Computed values

Q: What does RPA, on RPBE's structures give for the (10-14) surface of titanium niobium carbide (TiNbC<sub>2</sub>) in R-3m, rhombohedral (sites: 1)?
A: The H adsorption energy (RPA) is 0.15 eV.